Calculated properties

[DFT-r2SCAN] hexagonal Ga2 Ge6 Ru2 Te3 (P-6m2): total spin moment = 0.00 μB/formula unit
[r2SCAN+rVV10] orthorhombic Cu1 S2 Y1 (Pnma): total spin moment = 0.00 μB/formula unit
[DFT-r2SCAN] trigonal Bi1 O6 Pb1 Pu1 (P-31c): total spin moment = 0.00 μB/formula unit
[DFT-r2SCAN] cubic Ga1 Pt1 Zr6 (Pm-3) (remark: the magnetic order is undecided): total spin moment = 0.49 μB/formula unit
[DFT-r2SCAN] cubic B1 Ir3 Sc1 (Pm-3m): total spin moment = 0.00 μB/formula unit
[DFT-r2SCAN] hexagonal As6 O25 Sr10 (P-6): total spin moment = 0.00 μB/formula unit
[DFT-PBEsol] tetragonal Co1 Si2 V1 Zr1 (I-4m2) (remark: another spin order may be lower): total spin moment = 1.81 μB/formula unit
[HSE03] tetragonal Cr2 O6 Te1 (P42/mnm) (remark: other calculations of this phase find no net moment): total spin moment = 6.00 μB/formula unit
[r2SCAN+rVV10] orthorhombic Ni1 Te5 Ti2 (Cmcm): total spin moment = 0.00 μB/formula unit
[DFT-r2SCAN] ErAgPb (P-62m) (remark: 4f moments left out): total spin moment = 0.00 μB/formula unit
[DFT-HSE06] cubic Al1 O3 V1 (Pm-3m) (remark: another spin order may be lower): total spin moment = 2.0 μB/formula unit
[DFT-r2SCAN] tetragonal Ge2 Mn1 (I4/mcm): total spin moment = 0.00 μB/formula unit
[DFT-r2SCAN] tetragonal Be1 C1 Mg1 (P4/nmm): total spin moment = 0.00 μB/formula unit
[DFT-PBE] orthorhombic Cs3 I1 Te1 (Pnma): total spin moment = 0.00 μB/formula unit
[DFT-r2SCAN] tetragonal B1 H1 La1 Pt1 (P4/nmm): total spin moment = 0.00 μB/formula unit
[r2SCAN+rVV10] hexagonal Sb2 Se3 (P63mc): total spin moment = 0.00 μB/formula unit
[DFT-r2SCAN] monoclinic Ba1 Cr5 S8 (C2/m) (remark: the magnetic order is undecided): total spin moment = 0.00 μB/formula unit
[r2SCAN+rVV10] orthorhombic C1 O3 Rb2 (Pnma): total spin moment = 0.00 μB/formula unit
[DFT-PBE] tetragonal Li4 N4 Os1 (P42/nmc): total spin moment = 0.00 μB/formula unit
[DFT-r2SCAN] trigonal Cu7 Ge2 Ni3 (P-3m1): total spin moment = 0.00 μB/formula unit
[RPBE] cubic V3Si: total spin moment = 0.00 μB/formula unit
[DFT-r2SCAN] triclinic Nb2 O8 Ta1 (P-1): total spin moment = 0.00 μB/formula unit
[DFT-r2SCAN] tetragonal Fe1 Ga1 Mg1 (I4/mmm): total spin moment = 2.66 μB/formula unit
[DFT-r2SCAN] BaPtSe3 (Pnma): total spin moment = 0.00 μB/formula unit
[PBE+D3] beta-Ti3Au (Pm-3n): total spin moment = 0.00 μB/formula unit
[PBE0] cubic As1 F6 K1 (F-43m): total spin moment = 0.00 μB/formula unit
[DFT-r2SCAN] monoclinic Al1 F3 (P21/m): total spin moment = 0.00 μB/formula unit
[DFT-r2SCAN] trigonal Ba3 Fe2 Ge1 O9 (P-3m1) (remark: another spin order may be lower): total spin moment = 8.03 μB/formula unit
[SOGGA] FePt5 (Cmmm): total spin moment = 4.48 μB/formula unit
[DFT-r2SCAN] Li2NiTiO4 (Imma): total spin moment = 0.00 μB/formula unit
[DFT-r2SCAN] orthorhombic B4 Mo1 Y1 (Pbam): total spin moment = 0.00 μB/formula unit
[DFT-r2SCAN] orthorhombic Bi1 Cs1 O6 W1 (Pnma): total spin moment = 0.00 μB/formula unit